According to r²SCAN+rVV10, monoclinic CrTiTe$_{4}$ (space group No. 12) has a volume magnetization μ$_{0M}$ of 0.19 T and a P(E$_{F}$) of 34 %.

According to r²SCAN+rVV10, monoclinic Na$_{2}$H$_{2}$P$_{2}$O$_{6}$·6H$_{2}$O (space group No. 15) has a r.m.s. amplitude of vibration of sodium parallel to the a axis at 298 K of 0.130 Å, a Na rms displacement from equilibrium along b, ⟨u_b²⟩^(1/2), at 298 K of 0.128 Å, a Na c-axis RMS displacement at 298 K of 0.143 Å, a r.m.s. amplitude of vibration of hydrogen parallel to the a axis at 298 K of 0.183 Å, a H rms displacement from equilibrium along b, ⟨u_b²⟩^(1/2), at 298 K of 0.183 Å and a H c-axis RMS displacement at 298 K of 0.180 Å.